DFT results

At the DFT-LDA level, ilmenite-type TiSnO3 (R-3) shows a cell volume V (hexagonal axes) of 435.3 Å³, a number of atoms in the cell of 30 and a volume per atom of 14.51 Å³.

According to r2SCAN meta-GGA, Bi4Pb5Se2Sn2Te11 (P-1) has a cell volume V of 855.4 Å³ and a number of atoms in the cell of 24.

According to r²SCAN+rVV10, CdIn4SSb4 (R3m) has a cell volume V (hexagonal axes) of 985.8 Å³, a number of atoms in the cell of 30 and a volume per atom of 32.86 Å³.

At the AM05 level, Ca3AsCl3 (Pm-3m) shows a cell volume V of 186.2 Å³, a number of atoms in the cell of 7 and a volume per atom of 26.60 Å³.

According to r²SCAN+rVV10, AsCs2F6K (Fm-3m) has a cell volume V (Z = 4) of 767.6 Å³.

At the r²SCAN+rVV10 level, As6Ca5Ga2 (Pbam) shows a cell volume V of 612.0 Å³, a number of formula units Z of 2 and a volume per atom of 23.54 Å³.

At the r2SCAN meta-GGA level, Ag4TeO5 (C2/c) shows a cell volume V (80 atoms) of 1095 Å³.

At the DFT (PBE) level, BeLiP (P4/nmm) shows a cell volume V (6 atoms) of 77.92 Å³.

According to r2SCAN meta-GGA, La4O4P3 (Amm2) has a cell volume V (22 atoms) of 453.6 Å³ and a volume per atom of 20.62 Å³.

According to GFN1-xTB (tight binding), fluorite-type CoSi2 (Fm-3m) has a cell volume V of 164.1 Å³, a number of atoms in the cell of 12 and a volume per atom of 13.68 Å³.

At the HSE06 hybrid DFT level, IrTi (Cmcm) shows a cell volume V (Z = 8) of 235.9 Å³.

According to DFT (PBEsol), Bi2TiAlO6 (I4/m) has a cell volume V (Z = 2) of 232.0 Å³.